formula & space group & theory & mean imaginary dielectric constant ε₂ due to interband transitions at wavelengths of 800 to 2500 nm \\
\hline
Mg2Pd3Au2 & C2/m & DFT (r2SCAN) & 26 \\
Ta3InC2 & P63/mmc & DFT (r2SCAN) & 33 \\
NbCuSi2 & P4/nmm & DFT (r2SCAN) & 21 \\
AmZnPO & R-3m & DFT (r2SCAN) & 10 \\
RhPtZn & Pm & DFT (r2SCAN) & 54 \\
Ba2SnGe3 & Fmmm & DFT (r2SCAN) & 23 \\
Nb3CuAl3Si2 & P-62m & DFT (r2SCAN) & 27 \\
La2Pd3Zn & Fmmm & DFT (r2SCAN) & 30 \\